Calculated properties

- Ba₃Tm₂S₆ (R3̄c): HSE06 unit cell volume (hexagonal axes) 1794 Å³, number of atoms in the cell 66
- In3GaP3As (Ima2): MACE-MPA-0+D3(BJ) (machine-learned potential) cell volume V (32 atoms) 802.3 Å³, volume per atom 25.07 Å³
- infinite-layer SrCuO₂ (P4/mmm): r²SCANh unit cell volume (4 atoms) 52.40 Å³
- Fe₃Co (Pm3̄m): PBEsol (remark: doubtful) unit-cell volume (4 atoms) 39.36 Å³, volume per atom 9.841 Å³
- GaAl₂As₂P (Cm): rev-vdW-DF2 unit cell volume 268.4 Å³, number of formula units Z 2
- Sc₂CrSi₂ (C2/m): r2SCAN volume of the unit cell 350.8 Å³, number of formula units Z 4
- NaGaO₂ (P6₃/mmc): r2SCAN unit cell volume 98.28 Å³, number of atoms in the cell 8, volume per atom 12.29 Å³
- Mn₄AlSnC₂ (P6̄m2): r2SCAN cell volume (Z = 1) 99.04 Å³